{"compound": "gallium tantalate", "space_group": "Pnc2", "method": "r2SCAN", "C44 [GPa]": 73.4, "C55 [GPa]": 66.6, "C66 [GPa]": 110}
{"compound": "Cr3B7O13I", "space_group": "F-43c", "method": "r2SCAN+U", "C11 [GPa]": 345, "C12 [GPa]": 77.0, "C44 [GPa]": 94.5}
{"compound": "Y2WCoSi2C", "space_group": "Cm", "method": "r2SCAN", "C46 [GPa]": 2.0}
{"compound": "Zr3P2", "space_group": "Pnma", "method": "r2SCAN", "C44 [GPa]": 92.6, "C55 [GPa]": 85.8, "C66 [GPa]": 91.4}
{"compound": "CuAs2O6", "space_group": "C2/c", "method": "r2SCAN", "remark": "elastically unstable", "C11 [GPa]": 97.8, "C12 [GPa]": 52.5, "C13 [GPa]": 37.6, "C22 [GPa]": 94.6, "C23 [GPa]": 27.3, "C33 [GPa]": 147}
{"compound": "CaPtSi", "space_group": "P2_1/c", "method": "r2SCAN", "C44 [GPa]": 39.6, "C55 [GPa]": 49.3, "C66 [GPa]": 33.7, "C15 [GPa]": -6.9, "C25 [GPa]": 5.1, "C35 [GPa]": -9.4}
{"compound": "CoIr5", "space_group": "C2/m", "method": "r2SCAN", "C46 [GPa]": 21.2}
{"compound": "ordered ReSe0.5S1.5", "space_group": "P-1", "method": "r2SCAN+rVV10", "C44 [GPa]": 11.3, "C55 [GPa]": 10.5, "C66 [GPa]": 89.2, "C14 [GPa]": 0.5, "C15 [GPa]": 0.2, "C16 [GPa]": 6.1}
{"compound": "Ba2Zn3Ga", "space_group": "Cm", "method": "r2SCAN", "C44 [GPa]": 12.3, "C55 [GPa]": 16.8, "C66 [GPa]": 14.1, "C15 [GPa]": -4.1, "C25 [GPa]": 9.4, "C35 [GPa]": -8.5}
{"compound": "BaHo2CuO5", "space_group": "Pnma", "method": "r2SCAN", "C44 [GPa]": 62.9, "C55 [GPa]": 95.0, "C66 [GPa]": 58.0}
{"compound": "ordered PbZr0.5Ti0.5O3", "space_group": "P4mm", "method": "r2SCAN", "C11 [GPa]": 253, "C12 [GPa]": 75.6, "C13 [GPa]": 82.3, "C33 [GPa]": 97.5, "C44 [GPa]": 32.4, "C66 [GPa]": 74.1}
{"compound": "Hf(SeO3)2", "space_group": "P21/c", "method": "r2SCAN", "C46 [GPa]": 32.1}